{"compound": "La3Y2In", "space_group": "P-1", "method": "r²SCAN", "energy above the convex hull [meV per atom]": 60, "cohesive energy [eV/atom]": 3.94, "crystallographic density Dx [g/cc]": 6.02}
{"compound": "Au2I4Zn", "space_group": "I-42m", "method": "r2SCAN+rVV10", "energy above the convex hull [meV per atom]": 111, "cohesive energy [eV/atom]": 2.36, "crystallographic density Dx [g/cc]": 6.77, "ΔHf (incl. SOC) [eV/atom]": -0.166}
{"compound": "CH3Cl3Te", "space_group": "P2_1/c", "method": "r2SCAN+rVV10", "energy above the convex hull [meV per atom]": 8, "cohesive energy [eV/atom]": 3.14, "crystallographic density Dx [g/cc]": 2.81, "ΔHf (incl. SOC) [eV/atom]": -0.486}
{"compound": "AtK3O6Rb2", "space_group": "C2/m", "method": "r²SCAN", "energy above the convex hull [meV per atom]": 0.0, "crystallographic density Dx [g/cc]": 4.39, "ΔHf (incl. SOC) [eV/atom]": -1.203}